compound & symmetry & case & method & work function [eV] & experimental value \\
\hline
Ac2Pd6Si & P-3m1 & (10-10) surface & DFT (r2SCAN) & 2.95 & - \\
bcc tantalum metal & - & (110) face & DFT (r2SCAN) & 4.84 & work function 4.8 eV (bcc, single crystal, (110) face, thermionic emission) \\